Computed values

Ag4MnSb2S6 in P21/c / r2SCAN / average on-site IFC (Ag) 53 N/m / average on-site IFC (Mn) 60 N/m / average on-site IFC (Sb) 150 N/m / average on-site IFC (S) 110 N/m
rhombohedral Sr$_6$YGa(BO$_3$)$_6$ in R-3 / r2SCAN / average on-site IFC (Sr) 117 N/m / average on-site IFC (Y) 242 N/m / average on-site IFC (Ga) 268 N/m / average on-site IFC (B) 620 N/m / average on-site IFC (O) 304 N/m
cubic K$_4$CaNp$_3$O$_{12}$ in Im-3m / r2SCAN / average on-site IFC (K) 35 N/m / average on-site IFC (Ca) 127 N/m / average on-site IFC (Np) 667 N/m / average on-site IFC (O) 146 N/m
tetragonal BaMnPF in P4/nmm / r2SCAN / average on-site IFC (Ba) 97 N/m / average on-site IFC (Mn) 111 N/m / average on-site IFC (P) 113 N/m / average on-site IFC (F) 65 N/m
triclinic AgMgF$_6$ in P-1 / r2SCAN / average on-site IFC (Ag) 589 N/m / average on-site IFC (Mg) 159 N/m / average on-site IFC (F) 118 N/m
orthorhombic BaTb$_2$NiO$_5$ in Immm / r2SCAN+U / average on-site IFC (Ba) 83 N/m / average on-site IFC (Tb) 249 N/m / average on-site IFC (Ni) 249 N/m / average on-site IFC (O) 155 N/m
filled skutterudite ThRu$_4$P$_{12}$ / r2SCAN / average on-site IFC (Th) 86 N/m / average on-site IFC (Ru) 340 N/m / average on-site IFC (P) 215 N/m
hexagonal Ba$_3$SrRe$_2$O$_9$ in P6$_3$/m / r2SCAN / average on-site IFC (Ba) 78 N/m / average on-site IFC (Sr) 159 N/m / average on-site IFC (Re) 676 N/m / average on-site IFC (O) 164 N/m